Computed values

Calculations on Ge₂P₂S₆ in No. 148 with r2SCAN+rVV10 yield a conventional cell volume (hexagonal axes) of 663.6 Å³ and a number of formula units Z of 3. With MACE-MPA-0 (machine-learned potential), we obtain for moganite (O₂Si) a conventional cell volume (Z = 12) of 495.2 Å³ and a volume per atom of 13.75 Å³. With PET-OMat-S (machine-learned potential), we obtain for SnSi3Ge4 in P3m1 a conventional cell volume of 190.6 Å³, a number of atoms in the cell of 8 and a volume per atom of 23.82 Å³. Calculations on Co₅Cu₇ in No. 65 with EAM (force field) yield a conventional cell volume of 276.4 Å³, a number of formula units Z of 2 and a volume per atom of 11.52 Å³. With r²SCAN, we obtain for KVO3 in Pbcm a conventional cell volume of 313.2 Å³ and a number of formula units Z of 4. Calculations on CaF₆Pb in No. 225 with r²SCAN yield a conventional cell volume of 641.0 Å³, a number of formula units Z of 4 and a volume per atom of 20.03 Å³. Calculations on Be₄S₅Zn in No. 82 with r²SCAN yield a conventional cell volume (Z = 2) of 308.0 Å³ and a volume per atom of 15.40 Å³. Calculations on Fe₂Gd₂I in No. 194 with r²SCAN yield a conventional cell volume (10 atoms) of 247.6 Å³. Calculations on CdCl₈CsFe₂ in No. 2 with r2SCAN+U+rVV10 yield a conventional cell volume of 642.5 Å³ and a number of formula units Z of 2. With MACE-MPA-0 (machine-learned potential), we obtain for PtRu₃ in No. 187 a conventional cell volume of 57.05 Å³ and a number of formula units Z of 1. With DFT-LDA, we obtain for HgPb₂Se₄Sn in No. 10 a conventional cell volume (8 atoms) of 203.5 Å³. With PET-OMat-S (machine-learned potential), we obtain for tiemannite (HgSe) a conventional cell volume of 246.5 Å³ and a number of formula units Z of 4. With PBE+D3(BJ), we obtain for β-Cl₂Mg in No. 164 a conventional cell volume of 66.50 Å³ and a number of formula units Z of 1. With r2SCAN+rVV10, we obtain for Rb₆S₂₅Ta₄ in No. 15 a conventional cell volume of 3732 Å³ and a number of formula units Z of 4. Calculations on Rb2LiI3Br6 in C2/m with HSE yield a conventional cell volume (Z = 2) of 1041 Å³. With PET-OMAD-S (machine-learned potential), we obtain for Na5Mg in P-62m a conventional cell volume of 197.8 Å³ and a number of atoms in the cell of 6.